CdPb2HgS3Se [Pm, #6] by HSE06 → mass per unit volume 6.046 g/cm³, mean NN distance 2.602 Å, lattice constant a 6.488 Å, b-axis lattice constant 4.241 Å, c 9.010 Å, conventional unit cell angle β 90.45 °
Rb2LiCoF6 [Immm, #71] by r2SCAN+U → mass per unit volume 4.28 g/cm³
Co4Ni3 [Immm] by r2SCAN → mass per unit volume 9.18 g/cm³
WBe8Ge4Si3P16 [I-4, #82] by r2SCAN → mass per unit volume 3.37 g/cm³, decomposition energy (negative if stable) 75 meV atom⁻¹, E_coh 4.13 eV atom⁻¹
Pt3Bi4Te2 [P21, #4] by PBEsol → mass per unit volume 12.45 g/cm³, decomposition energy (negative if stable) 2 meV atom⁻¹, electronic density of states at the Fermi level N(E_F) 0.47 per eV per atom
C54 titanium disilicide [Fddd, #70] by r2SCAN → mass per unit volume 4.11 g/cm³, decomposition energy (negative if stable) 25 meV atom⁻¹, electronic density of states at the Fermi level N(E_F) 0.35 per eV per atom; vs observed: density = 4.07 g/cm³
amorphous As24Ge11.5Sb10Te42S12.5 by a learned potential → ρ_mass 5.029 g/cm³, number density 31.52 atoms/nm³, mean coordination number 2.705
In16O17 [I-4m2] by r2SCAN → mass per unit volume 6.07 g/cm³, decomposition energy (negative if stable) 54 meV atom⁻¹, E_coh 4.17 eV atom⁻¹
SrAu5Al2As [P1, #1] by r2SCAN → mass per unit volume 11.27 g/cm³, decomposition energy (negative if stable) 62 meV atom⁻¹, E_coh 3.73 eV atom⁻¹, electronic density of states at the Fermi level N(E_F) 0.23 per eV per atom
Co5Ga4Sb2 [C2/m, #12] by r2SCAN → mass per unit volume 8.20 g/cm³, decomposition energy (negative if stable) 90 meV atom⁻¹, E_coh 3.73 eV atom⁻¹, electronic density of states at the Fermi level N(E_F) 0.43 per eV per atom
Ca2CoRu3B4 [C2] by r2SCAN → mass per unit volume 5.82 g/cm³, decomposition energy (negative if stable) 21 meV atom⁻¹, E_coh 5.62 eV atom⁻¹, electronic density of states at the Fermi level N(E_F) 0.50 per eV per atom
Li3SrMnN3 [R-3, #148] by r2SCAN → mass per unit volume 3.67 g/cm³, decomposition energy (negative if stable) -18 meV atom⁻¹, E_coh 3.78 eV atom⁻¹